crystal & space group & method & remark & intrinsic carrier concentration ni at room temperature [cm⁻³] & intrinsic carrier concentration ni at T = 600 K [cm⁻³] & intrinsic carrier concentration ni at T = 900 K [cm⁻³] \\
\hline
AlIrRuHf & F-43m & r2SCAN with spin–orbit coupling & The undoped crystal's own electrons and holes change the coefficient by 10 μV/K or more up to 10¹⁹ per cm³ at 300 K, up to 10¹⁹ at 600 K and up to 10²⁰ at 900 K, and the second set's often at heavier doping and lower temperature too. Those values, of which some even have their sign reversed, hang on the gap, and on giving electrons and holes the same relaxation time. HSE06 gives these bands a gap of 0.49 eV & 3.9e+18 & 2.2e+19 & 5.5e+19 \\
TlPd3H & Pm-3m & HSE06 with spin–orbit coupling & - & 8.9e+20 & 9e+20 & 9.3e+20 \\